{"compound": "MoNiRh2", "space_group": "No. 59", "method": "r2SCAN", "absorptive part of the interband relative permittivity at 0.5 eV": 84, "absorptive part of the interband relative permittivity at 0.75 eV": 67, "absorptive part of the interband relative permittivity at 1 eV": 59, "absorptive part of the interband relative permittivity at 1.25 eV": 48, "absorptive part of the interband relative permittivity at 1.5 eV": 46, "absorptive part of the interband relative permittivity at 2 eV": 49}
{"compound": "N2SeS2O2", "space_group": "No. 15", "method": "HSE06+D3(BJ)", "lowest Γ-point phonon frequency excluding acoustic modes (imaginary reported as negative) [1/cm]": 33.64}
{"compound": "Mg2HgZnS4", "space_group": "No. 156", "method": "MACE-MPA-0 (machine-learned potential)", "lowest Γ-point phonon frequency excluding acoustic modes (imaginary reported as negative) [1/cm]": 32.24}
{"compound": "Hg2ZnSe3", "space_group": "No. 9", "system": "hole carriers", "method": "r2SCAN+SOC", "remark": "The undoped crystal's own electrons and holes change the coefficient by 10 μV/K or more up to 10¹⁹ per cm³ at 300 K, up to 10²⁰ at 600 K and up to 10²⁰ at 900 K, and the second set's often at heavier doping and lower temperature too. Those values, of which some even have their sign reversed, hang on the gap, and on giving electrons and holes the same relaxation time. r2SCAN usually makes a gap too narrow. HSE06 gives these bands a gap of 0.47 eV", "Seebeck coefficient (1e+18 cm⁻³ doping, 300 K) [μV K⁻¹]": -26, "Seebeck coefficient (1e+19 cm⁻³ doping, 300 K) [μV K⁻¹]": 220, "Seebeck coefficient (1e+20 cm⁻³ doping, 300 K) [μV K⁻¹]": 127, "Seebeck coefficient (1e+21 cm⁻³ doping, 300 K) [μV K⁻¹]": 50}
{"compound": "LaAu3Sc4O12", "space_group": "Im-3", "method": "r2SCAN", "remark": "without LO-TO splitting", "highest Γ-point phonon frequency [1/cm]": 601}
{"compound": "Sc2AlGeC", "space_group": "P4/mmm", "method": "r2SCAN", "elastic stiffness constant C11 [GPa]": 227, "elastic stiffness constant C12 [GPa]": 55.2, "elastic stiffness constant C13 [GPa]": 59.8, "elastic stiffness constant C33 [GPa]": 252, "elastic stiffness constant C44 [GPa]": 76.7, "elastic stiffness constant C66 [GPa]": 37.8}
{"compound": "SnCl3Br", "space_group": "Pmn21", "system": "at 4.5 GPa", "method": "rVV10", "lowest Γ-point phonon frequency excluding acoustic modes (imaginary reported as negative) [1/cm]": 40.35}
{"compound": "CrMn4Co10Ga5", "space_group": "R-3m", "method": "r2SCAN+DMFT at 600 K with a fixed double counting", "relative change in ρ at one-tenth of the assumed scattering rate [%]": 6, "DMFT-calculated S²/ρ in the PM phase at 600 K [μW/(cm K²)]": 0.2, "paramagnetic DMFT electronic thermal conductivity at 600 K [W/m-K]": 7.4}
{"compound": "MnTiO3", "space_group": "Cmcm", "method": "r2SCAN+U shifted to the HSE06 gap", "direct absorption edge (α = 1 μm⁻¹) [eV]": 4.11, "calculated energy difference ΔE (absorption onset minus band gap) [eV]": 0.97, "direct absorption edge (α = 10 μm⁻¹) [eV]": 4.70, "direct contribution to the absorption coefficient at 589 nm [per μm]": 0.00, "ideal solar conversion efficiency of a 0.5 micron thick PV cell without phonon-assisted absorption [%]": 0.2}
{"compound": "Ba2RuTaO6", "space_group": "No. 225", "method": "r2SCAN", "net magnetization [μB per atom]": 0.10}
{"compound": "β-gallium(II) sulfide", "space_group": "No. 194", "method": "r2SCAN+D3(BJ)", "lowest Γ-point phonon frequency excluding acoustic modes (imaginary reported as negative) [1/cm]": 22.05}
{"compound": "La4RuAg", "space_group": "F-43m", "method": "r2SCAN", "5d orbital population per La atom (occupied states)": 2.2, "mean energy of the filled lanthanum 5d states measured from the Fermi level [eV]": -1.49, "4f orbital population per La atom (occupied states)": 0.2, "mean energy of the filled lanthanum 4f states measured from the Fermi level [eV]": -1.40, "4d orbital population per Ru atom (occupied states)": 7.3, "mean energy of the filled ruthenium 4d states measured from the Fermi level [eV]": -2.17}